First-principles data

According to HSE12, ordered Si0.5Ge0.375Sn0.125 [R3m, #160] has a calculated band gap E_g of 0.48 eV.
At the r2SCAN0 level, Ba2PbUO6 [Fm-3m, #225] shows a calculated band gap E_g of 3.55 eV.
At the evGW0@r2SCAN level, Ag2CdSnSTe3 [Cc, #9] shows a calculated band gap E_g of 0.33 eV.
At the OFR2 level, HfZrI4Cl2 [C2, #5] (-2% biaxial strain in the (001) plane) shows a calculated band gap E_g of 0.00 eV.
According to HSE06 hybrid DFT, Ag2SnSiTe4 [Fmm2, #42] has a calculated band gap E_g of 0.73 eV.
According to r2SCAN meta-GGA, Sc2ZrPd4Si4 [Immm, #71] has a calculated band gap E_g of 0.00 eV.
According to GW (G₀W₀@r2SCAN), benitoite-type BaTiSi3O9 has a calculated band gap E_g of 6.16 eV.
According to HSE06 hybrid DFT, KAsTeO6 [P312, #149] has a calculated band gap E_g of 5.04 eV.
At the DFT (PBEsol) level, CdMoIr2 [P4/mmm] shows a calculated band gap E_g of 0.00 eV.
At the HSE06 hybrid DFT level, Ba2CoCl6 [P2_1/c, #14] shows a calculated band gap E_g of 4.28 eV.
According to r2SCAN meta-GGA, LiRu3Al4 [Pmmm] has a calculated band gap E_g of 0.00 eV.
According to HSE06 hybrid DFT, EuCuP2O7 [P-1, #2] has a calculated band gap E_g of 0.12 eV.